Simulation summary

* monoclinic PdSe4Sn [C2/m, no. 12]: r²SCAN+rVV10 unit cell volume 280.2 Å³, number of formula units Z 2, volume per atom 23.35 Å³
* orthorhombic LaPdYZn [Amm2, no. 38]: r2SCAN meta-GGA volume of the conventional unit cell 198.5 Å³, number of formula units Z 2
* cubic AlNbNiRu [F-43m, no. 216]: GGA-PBEsol volume of the unit cell (Z = 4) 221.8 Å³
* cubic AlHfRh2 [Fm-3m, no. 225]: optB88-vdW cell volume V 252.1 Å³, number of formula units Z 4
* trigonal As2Ga3N [P3m1, no. 156]: r2SCAN meta-GGA unit cell volume (6 atoms) 112.8 Å³
* alpha-quartz GeO2 [P3221, no. 154]: GGA-PBEsol unit cell volume 122.6 Å³, number of formula units Z 3, volume per atom 13.62 Å³
* orthorhombic CdHf2O5 [Cmcm, no. 63]: r2SCAN meta-GGA volume of the conventional unit cell (Z = 4) 459.2 Å³, volume per atom 14.35 Å³
* tetragonal AlCuTi2 [P4/mmm, no. 123]: GGA-PBEsol volume of the unit cell (Z = 1) 58.88 Å³
* rhombohedral Bi20Se3 [R-3m, no. 166]: r²SCAN+D4 volume of the unit cell (hexagonal axes) 2369 Å³, number of formula units Z 3
* Ba2ZnO2Br2 [C2/m]: MACE-MPA-0 (machine-learned potential) cell volume V (Z = 2) 365.2 Å³
* orthorhombic CrO4W [Cmmm, no. 65]: r2SCAN meta-GGA unit cell volume (Z = 2) 125.8 Å³, volume per atom 10.48 Å³
* CuS [R3m]: GGA-PBE volume of the unit cell (hexagonal axes, 18 atoms) 282.2 Å³
* trigonal CsGaMo2O8 [P-3m1, no. 164]: r2SCAN meta-GGA unit-cell volume 223.8 Å³, number of formula units Z 1
* tetragonal Mo3Nb5 [P4/mmm, no. 123]: r²SCAN+D3(BJ)-ATM unit cell volume (Z = 1) 134.7 Å³
* orthorhombic C2LiN3 [Cmcm, no. 63]: PET-MAD-S 1.6+D3(BJ) (machine-learned potential) unit cell volume 267.0 Å³, number of formula units Z 4
* trigonal C6HfTa4V [P-3m1, no. 164]: MS-PBEl conventional cell volume (12 atoms) 131.2 Å³
* orthorhombic O4PtZn2 [Cmmm, no. 65]: r2SCAN meta-GGA unit-cell volume 159.2 Å³, number of formula units Z 2
* Zr2Pd9Au [P4/mmm]: r2SCAN meta-GGA conventional cell volume (12 atoms) 190.7 Å³, volume per atom 15.89 Å³
* LaY2Ni4Zn2 [C2/m]: r2SCAN meta-GGA conventional cell volume 325.8 Å³, number of atoms in the cell 18, volume per atom 18.10 Å³
* triclinic HgIn6Te4 [P-1, no. 2]: r2SCAN meta-GGA volume of the conventional unit cell (Z = 1) 344.7 Å³
* rhombohedral SbSe2Tl [R-3m, no. 166]: GGA-PBEsol cell volume V (hexagonal axes) 330.3 Å³, number of atoms in the cell 12
* tetragonal Au2BiSr2 [P4/mbm, no. 127]: r²SCAN+rVV10 volume of the unit cell 280.0 Å³, number of atoms in the cell 10
* monoclinic Be2SSe3TeZn3 [Cm, no. 8]: PET-OMat-S (machine-learned potential) unit-cell volume 426.6 Å³, number of atoms in the cell 20
* monoclinic C4H5ClN2O4 [P21/c, no. 14]: r²SCAN+D3(BJ) cell volume 636.0 Å³, number of formula units Z 4, volume per atom 9.938 Å³
* Y3PdZn2 [P-3m1]: HSE12s volume of the unit cell (Z = 1) 136.2 Å³
* monoclinic Ge2N4Si [P21/m, no. 11]: GGA-PBEsol cell volume V (Z = 2) 166.0 Å³
* hexagonal Li3P2SbSr3 [P-62m, no. 189]: GGA-PBEsol unit-cell volume 209.1 Å³, number of atoms in the cell 9
* orthorhombic CHf4N7Ti4 [Amm2, no. 38]: PET-MAD-S 1.6 (machine-learned potential) conventional cell volume 345.3 Å³, number of atoms in the cell 32
* rhombohedral In2Rh3Zr2 [R-3m, no. 166]: r2SCAN meta-GGA unit cell volume (hexagonal axes) 395.2 Å³, number of atoms in the cell 21
* hexagonal BGaSc [P-6m2, no. 187]: r2SCAN meta-GGA unit cell volume 90.36 Å³, number of formula units Z 2
* VRhCoNi [Pmmm]: GGA-PBEsol unit cell volume (Z = 1) 46.26 Å³, volume per atom 11.56 Å³
* tetragonal Co2CuPt [P4/nmm, no. 129]: r2SCAN meta-GGA volume of the conventional unit cell 97.76 Å³, number of atoms in the cell 8, volume per atom 12.22 Å³